Formula  Symmetry  Functional  Magnetic moment per formula unit [μB]
PdSnSi22O48  C2/m  r²SCAN0  0.00